Computed values

At the r2SCAN level, Pd6Pt3Sn [P2_1/m] shows a nearest neighbours (Pt–Sn) of 2.66 Å, a nearest neighbours (Pd–Sn) of 2.68 Å, a nearest neighbours (Pd–Pt) of 2.71 Å and a nearest neighbours (Pd–Pd) of 2.73 Å.
According to r2SCAN, V3WRu2 [P4/mmm] has a nearest neighbours (V–Ru) of 2.60 Å and a nearest neighbours (V–W) of 2.61 Å.
At the r2SCAN+rVV10 level, La4BiAs3 [Pmmm] shows a nearest neighbours (La–As) of 3.05 Å and a nearest neighbours (La–Bi) of 3.15 Å.
According to r2SCAN, Ba3Ga2 [P6_3/m] has a nearest neighbours (Ga–Ga) of 2.49 Å and a nearest neighbours (Ba–Ga) of 3.55 Å.
According to r2SCAN, TiNbPt14 [P4/mmm] has a nearest neighbours (Ti–Pt) of 2.74 Å, a nearest neighbours (Nb–Pt) of 2.75 Å and a nearest neighbours (Pt–Pt) of 2.75 Å.
At the r2SCAN level, ZrSn2 [P6222] shows a nearest neighbours (Zr–Sn) of 3.02 Å.
According to r2SCAN+U, Na3CoCl6 [P-1] has a nearest neighbours (Co–Cl) of 2.37 Å and a nearest neighbours (Na–Cl) of 2.75 Å.
At the r2SCAN level, ZrMn4As2 [P4_2/mnm] shows a nearest neighbours (Mn–As) of 2.43 Å and a nearest neighbours (Zr–As) of 2.89 Å.
According to r2SCAN, Hf4Bi3 [I-43d] has a nearest neighbours (Hf–Bi) of 3.02 Å.
According to r2SCAN+U+rVV10, CH10Cl3MnNO2 [P2_1/c] has a nearest neighbours (H–O) of 0.98 Å, a nearest neighbours (N–H) of 1.03 Å, a nearest neighbours (H–C) of 1.08 Å, a nearest neighbours (H–Cl) of 2.11 Å, a nearest neighbours (Mn–O) of 2.21 Å and a nearest neighbours (Mn–Cl) of 2.51 Å.
At the r2SCAN level, Ba2MgAl [Imm2] shows a nearest neighbours (Mg–Al) of 2.85 Å and a nearest neighbours (Ba–Al) of 3.60 Å.
According to r2SCAN, ZrCuP [P-6m2] has a nearest neighbours (Cu–P) of 2.19 Å and a nearest neighbours (Zr–Cu) of 2.85 Å.
According to r2SCAN, NbPd6In [P4/mmm] has a nearest neighbours (Nb–Pd) of 2.75 Å, a nearest neighbours (Pd–Pd) of 2.75 Å and a nearest neighbours (Pd–In) of 2.80 Å.
At the r2SCAN+rVV10 level, CsHS3 [P21] shows a nearest neighbours (H–S) of 1.40 Å, a nearest neighbours (S–S) of 2.05 Å and a nearest neighbours (Cs–S) of 3.52 Å.
At the r2SCAN+rVV10 level, TlGdMnS3 [Cmcm] shows a nearest neighbours (Mn–S) of 2.35 Å, a nearest neighbours (Gd–S) of 2.76 Å and a nearest neighbours (Tl–S) of 3.26 Å.
At the r2SCAN level, TaNi5Zn2 [I4/mmm] shows a nearest neighbours (Ni–Zn) of 2.50 Å, a nearest neighbours (Ni–Ni) of 2.55 Å and a nearest neighbours (Ta–Ni) of 2.55 Å.
According to r2SCAN, Ca3Ag2F8 [P2/m] has a nearest neighbours (Ag–F) of 2.21 Å and a nearest neighbours (Ca–F) of 2.27 Å.
According to r2SCAN+U, Ca3V10O25 [P1] has a nearest neighbours (V–O) of 1.61 Å and a nearest neighbours (Ca–O) of 2.21 Å.
At the r2SCAN+rVV10 level, BaSrCaBr6 [P-31c] shows a nearest neighbours (Ca–Br) of 2.88 Å, a nearest neighbours (Sr–Br) of 3.03 Å and a nearest neighbours (Ba–Br) of 3.21 Å.
According to r2SCAN, Sc6MnCo2 [Immm] has a nearest neighbours (Co–Co) of 2.20 Å, a nearest neighbours (Sc–Co) of 2.50 Å, a nearest neighbours (Mn–Co) of 2.81 Å and a nearest neighbours (Sc–Mn) of 2.86 Å.
According to r2SCAN, Bi2Mg4O9 [P-3c1] has a nearest neighbours (Bi–O) of 2.05 Å and a nearest neighbours (Mg–O) of 2.06 Å.
According to r2SCAN, EuCm3V4O16 [C222] has a nearest neighbours (V–O) of 1.71 Å, a nearest neighbours (Eu–O) of 2.37 Å and a nearest neighbours (Cm–O) of 2.38 Å.
At the r2SCAN level, Hf5Ga3S [P6_3/mcm] shows a nearest neighbours (Hf–S) of 2.55 Å and a nearest neighbours (Hf–Ga) of 2.79 Å.
According to r2SCAN, GdZnAsO [P4/nmm] has a nearest neighbours (Gd–O) of 2.28 Å and a nearest neighbours (Zn–As) of 2.54 Å.